DFT results

Q: What does r²SCAN give for monoclinic Mg2N3Nb [P2_1/c]?
A: The volume is 10.5 Å³ per atom.

Q: What does r²SCAN+rVV10 give for the trigonal BaZnO2(10-10)/orthorhombic KAs(010) interface?
A: The work of separation is 0.710 J/m², the shortest distance across is 2.35 Å and the interface dipole is 0.609 eV.

Q: What does r²SCAN+rVV10 give for the tetragonal AgAuF4(100)/hexagonal ZnO(11-20) interface?
A: The work of separation is 0.874 J/m², the shortest distance across is 2.06 Å and the interface dipole is 0.255 eV.

Q: What does r²SCAN give for SmFe2Al [Pmma]?
A: The shear modulus is 50 GPa and the Young's modulus is 126 GPa.

Q: What does r²SCAN+U give for 6H-F3NiTl?
A: The mean electron mass is 1.60 electron masses.

Task: estimate the r²SCAN result for tetragonal Ba5OS4 [I4] (remark: signs depend on the cell's orientation).
Answer: second-harmonic coefficient (d33) 6.13 pm/V and second-harmonic coefficient (d31) -0.52 pm/V

Q: What does r²SCAN give for monoclinic CsGdMo2O8 [P2/c]?
A: The energy of formation is -2.62 eV per atom.

Task: estimate the r²SCAN result for hexagonal Co3Fe [P-6m2].
Answer: density of states within about 0.2 eV of the Fermi level 0.835 states/eV per atom, mean Fermi velocity 3.087 10⁵ m/s, spin polarisation near the Fermi level -69.96 % and largest spin moment on one atom 2.787 μB

Q: What does r²SCAN give for cubic Al2CCoTi3 [Fd-3m]?
A: The volume is 13.2 Å³ per atom.

Q: What does r²SCAN give for monoclinic Ce2Li3NpSe6 [C2/m]?
A: The volume is 25.2 Å³ per atom.

Task: estimate the PBEsol0 result for orthorhombic BaO6PbSn2 [Amm2].
Answer: calculated smallest direct gap 3.432 eV

Q: What does r²SCAN+rVV10 give for tetragonal LiAlBr4 (lithium aluminum bromide) [I-4]?
A: The electron mass (in the ab plane) is 0.41 m_e and the electron mass (along c) is 0.43 m_e.